Simulation summary

formula  symmetry  theory  mass-specific heat capacity at 300 K [J/g·K]
BeHg3Te4  P-43m  r²SCAN+rVV10  0.170
double perovskite CaBa2TeO6  -  r2SCAN  0.380